{"compound": "Au4CuSrZn2", "space_group": "R-3m, no. 166", "method": "r²SCAN", "field gradient Vzz (Sr) [×10²¹ V/m²]": -1.53, "field gradient's asymmetry (Sr)": 0.00, "quadrupole coupling size (Sr) [MHz]": 11.3, "highest NQR line (Sr) [MHz]": 1.88, "field gradient Vzz (Cu) [×10²¹ V/m²]": 0.35, "field gradient's asymmetry (Cu)": 0.00}
{"compound": "MgMn4Nb4O24Ta4", "space_group": "P1, no. 1", "method": "r²SCAN+U", "field gradient Vzz (Mg) [×10²¹ V/m²]": 0.49, "field gradient's asymmetry (Mg)": 0.49, "quadrupole coupling size (Mg) [MHz]": 2.36, "highest NQR line (Mg) [MHz]": 0.679}
{"compound": "Sc3Ni2Ag", "space_group": "P4/mmm", "method": "r²SCAN", "field gradient Vzz (Ni) [×10²¹ V/m²]": 0.26, "field gradient's asymmetry (Ni)": 0.00, "quadrupole coupling size (Ni) [MHz]": 1.00, "highest NQR line (Ni) [MHz]": 0.500, "field gradient Vzz (Ag) [×10²¹ V/m²]": -1.11, "field gradient's asymmetry (Ag)": 0.00}
{"compound": "V2Ru3Zn", "space_group": "P4/mmm", "method": "r²SCAN", "field gradient Vzz (V) [×10²¹ V/m²]": 2.11, "field gradient's asymmetry (V)": 0.00, "quadrupole coupling size (V) [MHz]": 2.65, "highest NQR line (V) [MHz]": 0.568, "field gradient Vzz (Zn) [×10²¹ V/m²]": -0.79, "field gradient's asymmetry (Zn)": 0.00}
{"compound": "Fr2O8V3", "space_group": "P4bm, no. 100", "method": "r²SCAN+U", "field gradient Vzz (Fr) [×10²¹ V/m²]": 11.5, "field gradient's asymmetry (Fr)": 0.53}
{"compound": "O7Si2TiY", "space_group": "C2, no. 5", "method": "r²SCAN+U", "field gradient Vzz (Si) [×10²¹ V/m²]": 2.43, "field gradient's asymmetry (Si)": 0.75}
{"compound": "Bi2CsInRb2", "space_group": "Ibam, no. 72", "method": "r²SCAN+rVV10", "field gradient Vzz (Bi) [×10²¹ V/m²]": -57.7, "field gradient's asymmetry (Bi)": 0.24, "quadrupole coupling size (Bi) [MHz]": 589, "highest NQR line (Bi) [MHz]": 97.7}
{"compound": "Bi6FeNb3O18", "space_group": "P1", "method": "r²SCAN+U", "field gradient Vzz (Fe) [×10²¹ V/m²]": -4.04, "field gradient's asymmetry (Fe)": 0.79}
{"compound": "Cd5(BO3)3F", "space_group": "Cm", "method": "r²SCAN", "field gradient Vzz (F) [×10²¹ V/m²]": 1.99, "field gradient's asymmetry (F)": 0.80}
{"compound": "CrPSSe3", "space_group": "C2/m, no. 12", "method": "r²SCAN+rVV10", "field gradient Vzz (S) [×10²¹ V/m²]": 15.3, "field gradient's asymmetry (S)": 0.16, "quadrupole coupling size (S) [MHz]": 25.6, "highest NQR line (S) [MHz]": 12.9}
{"compound": "Li2O3Te", "space_group": "C2/c, no. 15", "method": "r²SCAN+rVV10", "field gradient Vzz (Te) [×10²¹ V/m²]": -44.5, "field gradient's asymmetry (Te)": 0.03}
{"compound": "AlNi4Si3Zr2", "space_group": "P-4m2, no. 115", "method": "r²SCAN", "field gradient Vzz (Zr) [×10²¹ V/m²]": 4.88, "field gradient's asymmetry (Zr)": 0.65, "quadrupole coupling size (Zr) [MHz]": 20.7, "highest NQR line (Zr) [MHz]": 5.82, "field gradient Vzz (Al) [×10²¹ V/m²]": -1.16, "field gradient's asymmetry (Al)": 0.00}
{"compound": "AuIn2S", "space_group": "R-3m", "method": "r²SCAN", "field gradient Vzz (In) [×10²¹ V/m²]": -1.89, "field gradient's asymmetry (In)": 0.00, "quadrupole coupling size (In) [MHz]": 35.3, "highest NQR line (In) [MHz]": 5.88, "field gradient Vzz (S) [×10²¹ V/m²]": 0.90, "field gradient's asymmetry (S)": 0.00}
{"compound": "AgCa5Cl12", "space_group": "C2/m, no. 12", "method": "r²SCAN+rVV10", "field gradient Vzz (Ag) [×10²¹ V/m²]": -12.8, "field gradient's asymmetry (Ag)": 0.16}
{"compound": "TaFe2Al5", "space_group": "I4/mmm", "method": "r²SCAN", "field gradient Vzz (Ta) [×10²¹ V/m²]": -10.3, "field gradient's asymmetry (Ta)": 0.67, "quadrupole coupling size (Ta) [MHz]": 786, "highest NQR line (Ta) [MHz]": 160, "field gradient Vzz (Fe) [×10²¹ V/m²]": -1.56, "field gradient's asymmetry (Fe)": 0.03}
{"compound": "EuLi3MnN3", "space_group": "R-3, no. 148", "method": "r²SCAN", "field gradient Vzz (N) [×10²¹ V/m²]": -1.13, "field gradient's asymmetry (N)": 0.19, "quadrupole coupling size (N) [MHz]": 0.558, "highest NQR line (N) [MHz]": 0.445}
{"compound": "Li2GeVO5", "space_group": "P4/nmm", "method": "r²SCAN+U", "field gradient Vzz (Li) [×10²¹ V/m²]": 0.30, "field gradient's asymmetry (Li)": 0.05, "quadrupole coupling size (Li) [MHz]": 0.291, "highest NQR line (Li) [MHz]": 0.146, "field gradient Vzz (Ge) [×10²¹ V/m²]": -0.009, "field gradient's asymmetry (Ge)": 0.43}
{"compound": "B2BaRu2", "space_group": "I4/mmm, no. 139", "method": "r²SCAN", "field gradient Vzz (Ba) [×10²¹ V/m²]": -28.2, "field gradient's asymmetry (Ba)": 0.00, "quadrupole coupling size (Ba) [MHz]": 161, "highest NQR line (Ba) [MHz]": 80.4, "field gradient Vzz (Ru) [×10²¹ V/m²]": 16.7, "field gradient's asymmetry (Ru)": 0.00}
{"compound": "B2Cr2Mn", "space_group": "P4/mbm, no. 127", "method": "r²SCAN", "field gradient Vzz (Cr) [×10²¹ V/m²]": 1.15, "field gradient's asymmetry (Cr)": 0.80, "quadrupole coupling size (Cr) [MHz]": 4.17, "highest NQR line (Cr) [MHz]": 2.30, "field gradient Vzz (Mn) [×10²¹ V/m²]": 1.07, "field gradient's asymmetry (Mn)": 0.72}
{"compound": "Br4CaCs2", "space_group": "I4/mmm, no. 139", "method": "r²SCAN+rVV10", "field gradient Vzz (Cs) [×10²¹ V/m²]": -2.14, "field gradient's asymmetry (Cs)": 0.00, "quadrupole coupling size (Cs) [MHz]": 0.178, "highest NQR line (Cs) [MHz]": 0.038, "field gradient Vzz (Ca) [×10²¹ V/m²]": -0.40, "field gradient's asymmetry (Ca)": 0.00}
{"compound": "O7RaSi2Ti", "space_group": "P-1, no. 2", "method": "r²SCAN", "field gradient Vzz (Ra) [×10²¹ V/m²]": 14.2, "field gradient's asymmetry (Ra)": 0.41, "field gradient Vzz (Ti) [×10²¹ V/m²]": 2.94, "field gradient's asymmetry (Ti)": 0.77, "quadrupole coupling size (Ti) [MHz]": 17.6, "highest NQR line (Ti) [MHz]": 3.52}
{"compound": "BaCuGe2Pd", "space_group": "I-4m2, no. 119", "method": "r²SCAN", "field gradient Vzz (Ge) [×10²¹ V/m²]": 9.72, "field gradient's asymmetry (Ge)": 0.04, "quadrupole coupling size (Ge) [MHz]": 46.0, "highest NQR line (Ge) [MHz]": 7.67}
{"compound": "Al3CoNiPdZr3", "space_group": "P-6, no. 174", "method": "r²SCAN", "field gradient Vzz (Pd) [×10²¹ V/m²]": 17.3, "field gradient's asymmetry (Pd)": 0.00, "quadrupole coupling size (Pd) [MHz]": 276, "highest NQR line (Pd) [MHz]": 82.7, "field gradient Vzz (Al) [×10²¹ V/m²]": 0.94, "field gradient's asymmetry (Al)": 0.53}
{"compound": "Cu3NaTe4Ti", "space_group": "P-43m, no. 215", "method": "r²SCAN+rVV10", "field gradient Vzz (Te) [×10²¹ V/m²]": -16.6, "field gradient's asymmetry (Te)": 0.00}